Computed values

AuAs2 (Pnnm) by DFT (r2SCAN) -> average interband contribution to Im(ε) in the 800–2500 nm range 24